DFT results

orthorhombic LaCd in Cmcm, No. 63
functional: DFT-r2SCAN
lowest ω_opt(Γ) (< 0 if imaginary): 61.49 cm^-1

trigonal ordered Cd0.25Hg0.25Zn0.5Se in P3m1, No. 156
functional: DFT-r2SCAN
lowest ω_opt(Γ) (< 0 if imaginary): 20.43 cm^-1

B19 TiAu, +0.5% (001) biaxial strain
functional: PET-OMat-S (machine-learned potential)
lowest ω_opt(Γ) (< 0 if imaginary): 68.14 cm^-1

MgZr2Zn in P4/mmm
functional: DFT-HSE06
lowest ω_opt(Γ) (< 0 if imaginary): 58.25 cm^-1

rhombohedral CsK2InCl6 in R3, No. 146, -1% (0001) biaxial strain
functional: DFT-r2SCAN
lowest ω_opt(Γ) (< 0 if imaginary): 37.86 cm^-1
average electronic part of the relative permittivity: 2.406
orientationally averaged refractive index in the long-wavelength limit: 1.551
signed birefringence (nε − nω): -0.002

VTiSi2C4 in P3m1
functional: DFT-PBEsol
lowest ω_opt(Γ) (< 0 if imaginary): 92.80 cm^-1

monoclinic dicopper tin trisulfide in Cc, No. 9
functional: DFT-PBEsol
lowest ω_opt(Γ) (< 0 if imaginary): 55.25 cm^-1

trigonal CsRbTeF6 in P3, No. 143, +0.5% (0001) biaxial strain
functional: DFT-r2SCAN
lowest ω_opt(Γ) (< 0 if imaginary): 41.66 cm^-1
average electronic part of the relative permittivity: 2.353
orientationally averaged refractive index in the long-wavelength limit: 1.534
signed birefringence (nε − nω): -0.052

rhombohedral ordered NaBr0.5I0.5 in R-3m, No. 166
functional: DFT-HSE06
lowest ω_opt(Γ) (< 0 if imaginary): 57.01 cm^-1

monoclinic Ag2H6As2IBr in Pm, No. 6
functional: r²SCAN+D4
lowest ω_opt(Γ) (< 0 if imaginary): 18.66 cm^-1
average electronic part of the relative permittivity: 4.086
orientationally averaged refractive index in the long-wavelength limit: 2.021

Li3CeBi2 in P-3m1, +1.5% biaxial strain in the (10-10) plane
functional: PET-OMat-S (machine-learned potential)
lowest ω_opt(Γ) (< 0 if imaginary): 59.07 cm^-1

rhombohedral Cs4BeP2 in R-3m, No. 166
functional: DFT-r2SCAN
lowest ω_opt(Γ) (< 0 if imaginary): 37.26 cm^-1
average electronic part of the relative permittivity: 4.483
orientationally averaged refractive index in the long-wavelength limit: 2.117